Calculated properties

r²SCAN+rVV10 gives the Mössbauer hyperfine parameters of 119Sn in Br7CsIn2Sn2 (space group Imm2) an isomer shift (IS) at the Sn site relative to CaSnO3 or SnO2 of 3.76 mm/s, a Sn Mössbauer ΔE_Q of 0.78 mm/s, an EFG tensor eigenvalue V_zz for Sn of -9.23 ×10²¹ V/m² and an electric field gradient asymmetry η at the tin nucleus of 0.30.

DFT-HSE06 gives Al5As6Ga (space group Pmm2) (at 1 GPa) a computed electronic band gap of 2.07 eV.

DFT-r2SCAN gives Ga3In2Zn (space group Cm) an average Bader volume per Zn atom of 16.9 Å3, an average Bader volume per In atom of 23.3 Å3 and an average Bader volume per Ga atom of 19.6 Å3.

Experimentally, AgAlTe2 (I-42d) has a = 6.309, c = 11.85 Å (chalcopyrite, 298 K). HSE06+D3 predicts that AgAlTe2 (space group I-42d) has a lattice constant a of 6.281 Å and a unit-cell edge length c of 11.845 Å.